MnRhTe in No. 216; LDA+SOC; total magnetic moment 4.00 μB/formula unit
CdMnSi in No. 129; DFT (LDA) (remark: not the ground state); total magnetic moment 1.83 μB/formula unit
Cu₃MoO₆ in No. 206; DFT (r2SCAN); total magnetic moment 0.00 μB/formula unit
F₃LiMn in No. 148; hybrid DFT (HSE06) (remark: not the ground state); total magnetic moment 5.0 μB/formula unit
S₅TeVW₂ in No. 156; HSE06+D3(BJ) (remark: another spin order may be lower); total magnetic moment 1.02 μB/formula unit
MnScSi in No. 62; DFT (r2SCAN); total magnetic moment 0.00 μB/formula unit
Hf₂N₄UZr in No. 164; DFT (r2SCAN); total magnetic moment 2.2 μB/formula unit
MoSnV₂ in No. 123; DFT (r2SCAN); total magnetic moment 0.63 μB/formula unit
AlBaNaP₂ in No. 67; HSEsol; total magnetic moment 0.00 μB/formula unit
SrHg3Ti4O12 in R3; HSEsol; total magnetic moment 0.00 μB/formula unit
K₉Mo₅O₂₄ReSr in No. 1; hybrid DFT (HSE06); total magnetic moment 0.00 μB/formula unit
As₂CaO₆ in No. 162; r²SCAN+rVV10; total magnetic moment 0.00 μB/formula unit
K₄Np₃O₁₂Rb in No. 229; DFT (r2SCAN); total magnetic moment 0.00 μB/formula unit
OP₂ in No. 64; rev-vdW-DF2; total magnetic moment 0.00 μB/formula unit
Ti3V3C4 in P3m1; DFT (LDA) (remark: another spin order may be lower); total magnetic moment 0.67 μB/formula unit
GaLaO₆Y₂ in No. 9; DFT (r2SCAN); total magnetic moment 0.00 μB/formula unit
Li3PuTi2S6 in C2/m; DFT (r2SCAN); total magnetic moment 0.00 μB/formula unit
Cu₁₆Lu₁₅O₄₈W in No. 8; r²SCAN+U (remark: the magnetic order is undecided); total magnetic moment 3.00 μB/formula unit
Zn3TiO5 in Pmma; DFT (r2SCAN); total magnetic moment 0.00 μB/formula unit
Co₂GePd₂Si in No. 187; DFT-PBE (remark: not the ground state); total magnetic moment 2.24 μB/formula unit
Li₂O₄SiSr in No. 121; DFT (r2SCAN); total magnetic moment 0.00 μB/formula unit
MnO₅Pb₄ in No. 63; r²SCAN+U; total magnetic moment 0.00 μB/formula unit
HfTi5C4 in Cm; DFT (r2SCAN); total magnetic moment 0.00 μB/formula unit
Cr₂O₆U in No. 162; r²SCAN+U; total magnetic moment 0.00 μB/formula unit
Ag₂F₁₈Li₄V₃ in No. 12; PBE+U (remark: another spin order may be lower); total magnetic moment 3.00 μB/formula unit
O₆TeW in No. 148; hybrid DFT (HSE06); total magnetic moment 0.00 μB/formula unit
Sr2Ti2Sb2OF2 in I4/mmm; DFT (r2SCAN); total magnetic moment 0.00 μB/formula unit
Nb2BC in Cmcm; r²SCAN+rVV10; total magnetic moment 0.00 μB/formula unit
CoNi₅ in No. 189; DFT (LDA); total magnetic moment 4.8 μB/formula unit
S₄SiSn in No. 82; r²SCAN+rVV10; total magnetic moment 0.00 μB/formula unit
Cl₄Cs₂Hg in No. 14; r²SCAN+rVV10; total magnetic moment 0.00 μB/formula unit
MnOSiTh in No. 129; DFT (r2SCAN); total magnetic moment 0.00 μB/formula unit